Calculated properties

formula  symmetry  method  remark  result  experiment
AsK₃Nb₂Se₁₁  #9  r2SCAN+rVV10  -  energy above hull 0.0 meV/atom; cohesive energy 3.74 eV/atom; density 4.41 g/cm³  -
IO₈S₂Tl  #12  r²SCAN  -  energy above hull 15 meV/atom; cohesive energy 3.74 eV/atom; density 4.09 g/cm³; formation energy with spin-orbit coupling -1.058 eV/atom  -
AsCaO₅Pd  #2  r²SCAN  -  energy above hull 79 meV/atom; cohesive energy 4.55 eV/atom; density 4.95 g/cm³  -
Ba₂CeCrO₆  #139  r2SCAN+U  -  energy above hull 43 meV/atom; density 6.48 g/cm³  -
HBO2  P21/c  r2SCAN+rVV10  -  energy above hull 0.0 meV/atom; cohesive energy 5.62 eV/atom; density 2.17 g/cm³  density 2.045 g/cm³ (monoclinic, single crystal)
YbAmO4  R-3m  r²SCAN  Three compounds that might be among its lowest competing phases, Yb5Am5O19 (structure by analogy, space group P1, with 29 atoms in its primitive cell), Yb5Am5O19 (structure by analogy, space group Cm, with 29 atoms in its primitive cell) and Yb6Am3O17 (structure by analogy, space group C2, with 26 atoms in its primitive cell), went uncalculated, so the energy above the hull may be too low  energy above hull 0.0 meV/atom  -
BaBiEuO₆Sr  #2  r²SCAN  -  energy above hull 12 meV/atom; cohesive energy 4.99 eV/atom; density 7.17 g/cm³; formation energy with spin-orbit coupling -2.422 eV/atom  -
Cu₃O₆Sc  #65  r²SCAN  -  energy above hull 51 meV/atom; cohesive energy 4.66 eV/atom; density 5.43 g/cm³  -
TlLa2ScO6  P21/c  r²SCAN  -  energy above hull 26 meV/atom; cohesive energy 6.13 eV/atom; density 7.27 g/cm³; formation energy with spin-orbit coupling -3.016 eV/atom  -
Al₄AmGd₃O₁₂  #6  r²SCAN  -  energy above hull 5 meV/atom; cohesive energy 6.65 eV/atom; density 8.08 g/cm³; formation energy with spin-orbit coupling -3.514 eV/atom  -
CaGaI₃  #12  r2SCAN+rVV10  -  energy above hull 80 meV/atom; cohesive energy 3.11 eV/atom; density 4.14 g/cm³; formation energy with spin-orbit coupling -1.170 eV/atom  -
CuO₁₀Si₄Zn  #130  r2SCAN+U  -  energy above hull 66 meV/atom; density 3.54 g/cm³  -